At the r2SCAN+rVV10 level, Ga2SnGeTe2 (#160) shows a cell volume (hexagonal axes) of 537.7 Å³ and a number of atoms in the cell of 18.
According to HSEsol, MgHg2Cd2Te5 (#119) has a cell volume (20 atoms) of 676.4 Å³.
At the r²SCAN level, As (#221) shows a cell volume (1 atom) of 19.83 Å³.
At the r2SCAN+rVV10 level, ZrTe3 (#11) shows a cell volume (8 atoms) of 236.2 Å³.